compound	symmetry	theory	result
rhombohedral CuAu3Te2	No. 166	r2SCAN+rVV10	average atomic basin volume of copper from Bader analysis 12.9 Å^3; average atomic basin volume of gold from Bader analysis 28.4 Å^3; average atomic basin volume of tellurium from Bader analysis 31.4 Å^3
cubic Zr6Ru7Ga16	No. 225	r2SCAN	average atomic basin volume of zirconium from Bader analysis 15.5 Å^3; average atomic basin volume of ruthenium from Bader analysis 19.1 Å^3; average atomic basin volume of gallium from Bader analysis 15.1 Å^3
rhombohedral KIn3Cr2O8(OH)6	No. 166	r2SCAN	average atomic basin volume of potassium from Bader analysis 18.9 Å^3; average atomic basin volume of indium from Bader analysis 11.5 Å^3; average atomic basin volume of chromium from Bader analysis 7.3 Å^3; average atomic basin volume of oxygen from Bader analysis 16.5 Å^3; average atomic basin volume of hydrogen from Bader analysis 2.1 Å^3
monoclinic La6SnTe5	No. 12	r2SCAN+rVV10	average atomic basin volume of lanthanum from Bader analysis 24.9 Å^3; average atomic basin volume of tin from Bader analysis 44.4 Å^3; average atomic basin volume of tellurium from Bader analysis 43.2 Å^3
monoclinic LiBaUN3	No. 11	r2SCAN	average atomic basin volume of lithium from Bader analysis 2.8 Å^3; average atomic basin volume of barium from Bader analysis 26.2 Å^3; average atomic basin volume of uranium from Bader analysis 15.9 Å^3; average atomic basin volume of nitrogen from Bader analysis 17.0 Å^3
CaPd4CuSn2	R-3m	r2SCAN	average atomic basin volume of calcium from Bader analysis 13.2 Å^3; average atomic basin volume of palladium from Bader analysis 20.0 Å^3; average atomic basin volume of copper from Bader analysis 11.8 Å^3; average atomic basin volume of tin from Bader analysis 19.4 Å^3
tetragonal Sr5Ni2Sb	No. 140	r2SCAN	average atomic basin volume of strontium from Bader analysis 24.9 Å^3; average atomic basin volume of nickel from Bader analysis 37.5 Å^3; average atomic basin volume of antimony from Bader analysis 59.5 Å^3
PbMn3(BO3)4	R32	r2SCAN+U	average atomic basin volume of lead from Bader analysis 18.6 Å^3; average atomic basin volume of manganese from Bader analysis 7.6 Å^3; average atomic basin volume of boron from Bader analysis 1.5 Å^3; average atomic basin volume of oxygen from Bader analysis 13.0 Å^3
hexagonal ordered MnTe0.75Se0.25	No. 187	r2SCAN	average atomic basin volume of manganese from Bader analysis 13.3 Å^3; average atomic basin volume of tellurium from Bader analysis 34.4 Å^3; average atomic basin volume of selenium from Bader analysis 29.7 Å^3
rhombohedral Ni3Co3S8	No. 166	r2SCAN	average atomic basin volume of nickel from Bader analysis 9.3 Å^3; average atomic basin volume of cobalt from Bader analysis 11.2 Å^3; average atomic basin volume of sulfur from Bader analysis 18.9 Å^3
trigonal LiYbCu2P2	No. 164	r2SCAN	average atomic basin volume of lithium from Bader analysis 3.1 Å^3; average atomic basin volume of ytterbium from Bader analysis 14.9 Å^3; average atomic basin volume of copper from Bader analysis 13.5 Å^3; average atomic basin volume of phosphorus from Bader analysis 21.8 Å^3
orthorhombic HfRh6In5	No. 65	r2SCAN	average atomic basin volume of hafnium from Bader analysis 12.5 Å^3; average atomic basin volume of rhodium from Bader analysis 18.3 Å^3; average atomic basin volume of indium from Bader analysis 15.2 Å^3